First-principles data

CaAcGe3 [Cmcm] by DFT (r2SCAN) -> unit-cell volume (20 atoms) 514.4 Å³, volume per atom 25.72 Å³
TiGe2 (titanium digermanide) [P6222] by hybrid DFT (HSE06) -> unit-cell volume (Z = 3) 140.5 Å³, volume per atom 15.62 Å³
Ga9Mo2Ti [Fmmm] by r2SCAN+rVV10 -> unit-cell volume 713.8 Å³, number of formula units Z 4
Al4GeO8 [C2/m] by MACE-MPA-0+D3(BJ) (machine-learned potential) -> unit-cell volume (Z = 2) 260.4 Å³